DFT (PBEsol) run on Ca2AuAs (R3m), on the lattice of Ba2AuAs finished: frequency of the lowest Γ-point optical mode (negative values denote imaginary frequencies) = 32.74 cm-1
r²SCAN+rVV10 run on P4O6 (phosphorus(III) oxide) (P21/m) finished: crystal density = 2.24 g/cc, formation energy ΔE_cp relative to the most competing phases = 209 meV/atom, cohesive energy of the solid = 4.74 eV/atom; vs experiment: density = 2.135 g/cm³ (294 K, dilatometry), cohesive energy = 4393.7 kJ/mol (enthalpy of atomisation at 298.15 K)
Boltzmann equation in r²SCAN, with O's mass set to 64 run on Cu2BaO2 (I41/amd), temperature: 300, mass of: O, mass: 64.0 finished: wave-like tunneling fraction of the lattice thermal conductivity at room temperature from the Boltzmann transport equation in r2SCAN with the mass of one element altered = 10.03 %, r2SCAN BTE 4ph share of heat-carrying phonon scattering at room temperature with mass substitution on one element = 20.7 %, phonon mean free path at 50% cumulative lattice thermal conductivity at room temperature (BTE, r2SCAN, one element's mass changed) = 9.4 nm, BTE-calculated LTC along the a axis at room temperature using r2SCAN with one element assigned a different mass = 2.66 W/(m·K), phonon thermal conductivity along the b axis at room temperature from r²SCAN Boltzmann transport calculations with the mass of one atomic species modified = 2.66 W/(m·K), κ_ph ∥ c (300 K, phonon BTE, DFT-r2SCAN, modified mass for one element) = 1.66 W/(m·K)
hybrid DFT (HSE06) run on V5Ba2O9 (P4/mmm) finished: calculated E_g = 0.96 eV